We ran HSE06+SOC on conduction-band electrons in BGaH₃NaO₁₀P₂ (#15) and found that its Seebeck coefficient (1e+18 cm⁻³ doping, 300 K) is -407 μV K⁻¹, its Seebeck coefficient (1e+19 cm⁻³ doping, 300 K) is -216 μV K⁻¹ and its Seebeck coefficient (1e+20 cm⁻³ doping, 300 K) is -69 μV K⁻¹.